First-principles data

## SrGaAl (space group P4/nmm)
DFT (r2SCAN) results
absorption of a small sphere in water (400 to 700 nm): 12 μm²/μm³
absorption of a small sphere in water (700 to 1350 nm): 3.8 μm²/μm³

## SrYRu₂Si₂ (space group P4mm)
DFT (r2SCAN) results
absorption of a small sphere in water (400 to 700 nm): 18 μm²/μm³
absorption of a small sphere in water (700 to 1350 nm): 8.2 μm²/μm³

## Sb₄Te₂S (space group R3̄m)
r²SCAN+rVV10 results
absorption of a small sphere in water (400 to 700 nm): 7.3 μm²/μm³
absorption of a small sphere in water (700 to 1350 nm): 2.0 μm²/μm³

## ScPd₆Sn₂ (space group C2/m)
DFT (r2SCAN) results
absorption of a small sphere in water (400 to 700 nm): 19 μm²/μm³
absorption of a small sphere in water (700 to 1350 nm): 5.2 μm²/μm³

## V₄Mo₃Al (space group P4/mmm)
DFT (r2SCAN) results
absorption of a small sphere in water (400 to 700 nm): 9.7 μm²/μm³
absorption of a small sphere in water (700 to 1350 nm): 2.8 μm²/μm³

## YMgZnAl (space group F4̄3m)
DFT (r2SCAN) results
absorption of a small sphere in water (400 to 700 nm): 9.9 μm²/μm³
absorption of a small sphere in water (700 to 1350 nm): 7.1 μm²/μm³

## Sc₃RhIn₃Ge₂ (space group P6̄2m)
DFT (r2SCAN) results
absorption of a small sphere in water (400 to 700 nm): 9.5 μm²/μm³
absorption of a small sphere in water (700 to 1350 nm): 3.7 μm²/μm³

## CaPd₃Pt₂ (space group P6/mmm)
DFT (r2SCAN) results
absorption of a small sphere in water (400 to 700 nm): 18 μm²/μm³
absorption of a small sphere in water (700 to 1350 nm): 4.0 μm²/μm³

## ScMg₄Zr (space group Pmmm)
DFT (r2SCAN) results
absorption of a small sphere in water (400 to 700 nm): 30 μm²/μm³
absorption of a small sphere in water (700 to 1350 nm): 4.5 μm²/μm³

## NiPt3Cu12 (space group P4/mmm)
DFT (r2SCAN) results
absorption of a small sphere in water (400 to 700 nm): 18 μm²/μm³
absorption of a small sphere in water (700 to 1350 nm): 4.3 μm²/μm³

## Sc8Ru2Pt (space group Imm2)
DFT (r2SCAN) results
absorption of a small sphere in water (400 to 700 nm): 13 μm²/μm³
absorption of a small sphere in water (700 to 1350 nm): 4.4 μm²/μm³

## HoMn₂Si₂ (space group I4/mmm)
DFT (r2SCAN) results
absorption of a small sphere in water (400 to 700 nm): 15 μm²/μm³
absorption of a small sphere in water (700 to 1350 nm): 5.2 μm²/μm³

## Ca₃ZnIn₂ (space group Cmmm)
DFT (r2SCAN) results
absorption of a small sphere in water (400 to 700 nm): 25 μm²/μm³
absorption of a small sphere in water (700 to 1350 nm): 7.1 μm²/μm³

## Ni₂AgSi₄ (space group R3̄m)
DFT (r2SCAN) results
absorption of a small sphere in water (400 to 700 nm): 13 μm²/μm³
absorption of a small sphere in water (700 to 1350 nm): 7.0 μm²/μm³

## HfZr₄N₆ (space group Cmcm)
DFT (r2SCAN) results
absorption of a small sphere in water (400 to 700 nm): 12 μm²/μm³
absorption of a small sphere in water (700 to 1350 nm): 16 μm²/μm³

## SrRhZn2 (space group R-3m)
DFT (r2SCAN) results
absorption of a small sphere in water (400 to 700 nm): 20 μm²/μm³
absorption of a small sphere in water (700 to 1350 nm): 4.6 μm²/μm³

## Ba₂Au₁₅Sn₂ (space group R3̄m)
DFT (r2SCAN) results
absorption of a small sphere in water (400 to 700 nm): 23 μm²/μm³
absorption of a small sphere in water (700 to 1350 nm): 4.2 μm²/μm³

## Nb₅SiB₂ T2 phase
DFT (r2SCAN) results
absorption of a small sphere in water (400 to 700 nm): 12 μm²/μm³
absorption of a small sphere in water (700 to 1350 nm): 4.3 μm²/μm³

## La₂IrAgGa (space group P2₁/m)
DFT (r2SCAN) results
absorption of a small sphere in water (400 to 700 nm): 18 μm²/μm³
absorption of a small sphere in water (700 to 1350 nm): 5.8 μm²/μm³

## Pd₃Te₂ (space group Cmcm)
DFT (r2SCAN) results
absorption of a small sphere in water (400 to 700 nm): 26 μm²/μm³
absorption of a small sphere in water (700 to 1350 nm): 4.3 μm²/μm³

## Y₄Zn₂GaAl (space group R3̄m)
DFT (r2SCAN) results
absorption of a small sphere in water (400 to 700 nm): 13 μm²/μm³
absorption of a small sphere in water (700 to 1350 nm): 3.5 μm²/μm³

## La₃Cu₈Zn (space group P3m1)
DFT (r2SCAN) results
absorption of a small sphere in water (400 to 700 nm): 18 μm²/μm³
absorption of a small sphere in water (700 to 1350 nm): 4.1 μm²/μm³

## Ni₇AlGe₂ (space group I4/mmm)
DFT (r2SCAN) results
absorption of a small sphere in water (400 to 700 nm): 21 μm²/μm³
absorption of a small sphere in water (700 to 1350 nm): 3.9 μm²/μm³

## YCu₅Al₇ (space group Imm2)
DFT (r2SCAN) results
absorption of a small sphere in water (400 to 700 nm): 9.8 μm²/μm³
absorption of a small sphere in water (700 to 1350 nm): 4.3 μm²/μm³